First-principles data

[r2SCAN+rVV10] Rb₃Tm₃NpS₈ (space group R3̄m): net moment of the non-4f electrons = 3 μB per formula unit, magnetic polarization J with 4f moments omitted = 0.084 T
[r2SCAN meta-GGA] NdCo2B2 (space group P21/c): net moment of the non-4f electrons = 0.00 μB per formula unit
[r2SCAN meta-GGA] double perovskite Sr₂TmRuO₆: net moment of the non-4f electrons = 0.00 μB per formula unit
[r2SCAN meta-GGA] NdCo₃Ga₂ (space group P6/mmm): net moment of the non-4f electrons = 0.00 μB per formula unit
[r2SCAN+U] LiNd₂FeO₆ (space group R3̄): net moment of the non-4f electrons = 0.00 μB per formula unit
[r2SCAN meta-GGA] Tb₂CoGe₂ (space group C2/m): net moment of the non-4f electrons = 0.00 μB per formula unit
[r2SCAN meta-GGA] Tb₂FeSi₂ (space group C2/m): net moment of the non-4f electrons = 0.00 μB per formula unit